{"formula": "ordered Mg0.5Zn0.5O", "sg": "#65", "case": "(001)-plane biaxial strain: -1.5%", "xc": "DFT (PBEsol)", "remark": "without LO-TO splitting", "maximum zone-center phonon frequency (no LO-TO splitting) [cm-1]": 608}
{"formula": "scheelite-type CaSeO4", "case": "(001) surface plane", "xc": "r2SCAN+rVV10", "depth of the conduction band minimum below the vacuum level in semilocal DFT [eV]": 4.14, "surface ionisation potential from a semi-local functional [eV]": 8.15}
{"formula": "intermetallic Sc2CoPd", "sg": "#123", "xc": "r2SCAN meta-GGA", "abs(CQ) for Co [MHz]": 14.7, "highest Co NQR frequency [MHz]": 3.16, "electric field gradient Vzz at Pd [×10²¹ V/m²]": 4.19, "Pd quadrupolar asymmetry parameter ηQ": 0.00, "abs(CQ) for Pd [MHz]": 66.8, "highest Pd NQR frequency [MHz]": 20.0}
{"formula": "Ba3Ir2O7 (barium iridium oxide)", "sg": "#139", "xc": "r2SCAN+DMFT at 600 K, paramagnetic", "DFT+DMFT mass enhancement factor": 1.38, "Sommerfeld constant per formula unit calculated within DMFT [mJ/(mol K²)]": 22.9, "DMFT local moment μ_loc (instantaneous) [μB]": 1.304, "long-lived local magnetic moment (DMFT) [μB]": 0.30, "paramagnetic DMFT band gap [eV]": 0.0}
{"formula": "intermetallic SrPt2Bi2", "sg": "#11", "xc": "r2SCAN+rVV10", "lightness (L*)": 73, "color coordinate a*": 2, "CIE 1976 b* coordinate": 6, "CIELAB chroma C*": 6}
{"formula": "Sr6SiGeO2", "sg": "Imm2", "case": "at 2 GPa", "xc": "r2SCAN+SOC", "calculated lowest direct bandgap [eV]": 0.348}
{"formula": "Y2ZrAs3", "sg": "I4/mmm", "xc": "r2SCAN meta-GGA", "real relative permittivity (n² − k²) at 633 nm": 7.9, "Im(ε) at 633 nm": 8.2}
{"formula": "Rb3Ce(BO3)2", "sg": "#164", "xc": "HSE06 hybrid DFT", "maximum magnitude of the atomic-sphere moment μ(Ce) [μB]": 0.94}
{"formula": "ordered Cs1.5K0.5S", "sg": "#115", "case": "Bi atom occupying a S lattice site (Bi_S), site fraction 1/8", "xc": "HISS", "calculated largest Eg near the Fermi energy [eV]": 1.123, "calculated energy gap between occupied and unoccupied states [eV]": 1.123, "net spin magnetic moment per cell [μB]": 1, "maximum local spin moment [μB]": 0.637}
{"formula": "BaAg2Ga", "sg": "R-3m", "xc": "r2SCAN meta-GGA", "density of electronic states at εF [per eV per atom]": 0.51}
{"formula": "intermetallic Cr3Au", "sg": "#223", "case": "in the V3Au lattice", "xc": "PBEsol+SOC", "calculated band gap Eg [eV]": 0.00}
{"formula": "ordered CdTe0.25Se0.75", "sg": "#25", "xc": "r2SCAN+rVV10 shifted to the HSE06 gap", "calculated absorption onset energy minus bandgap [eV]": 0.16, "photon energy hν at the 10 per micron onset of direct absorption [eV]": 2.93, "589 nm absorption coefficient due to k-conserving transitions [per μm]": 5.4, "limiting efficiency of a 0.5-micrometre-thick solar cell based on the direct absorption spectrum [%]": 29.2}